First-principles data

Crystal	Space group	Theory	Result
intermetallic Ti8Ir7Al15	Imm2	r2SCAN	C44 115 GPa; C55 106 GPa; C66 84.4 GPa
strontium manganese oxide (Sr2MnO4)	P2_1/c	r²SCAN+U	C11 118 GPa; C12 47.7 GPa; C13 59.6 GPa; C22 182 GPa; C23 60.3 GPa; C33 111 GPa